{"compound": "O12Ti3Y4", "space_group": "P-1, no. 2", "method": "DFT-r2SCAN", "pressure coefficient of the band gap dE_g/dP [meV/GPa]": -5.0, "theoretical V(dE_g/dV) [eV]": 0.68, "theoretical volume deformation potential of the minimum direct band gap [eV]": 0.09, "inverse volume compressibility [GPa]": 138}
{"compound": "Bi5Ta3", "space_group": "P21/m, no. 11", "method": "r2SCAN+rVV10", "density [g cm⁻³]": 11.53, "formation energy ΔEcp relative to the most competing phases [meV per atom]": 20, "crystal binding energy relative to isolated atoms [eV/atom]": 4.70, "density of states at the Fermi level [per eV per atom]": 0.50}
{"compound": "CrFeO3", "space_group": "C2/m, no. 12", "method": "DFT-HSE06", "magnetic moment [μ_B/atom]": 0.0}
{"compound": "C2Ga2Mn3Nb", "space_group": "P3m1, no. 156", "method": "DFT-r2SCAN", "formation enthalpy [eV/atom]": -0.2}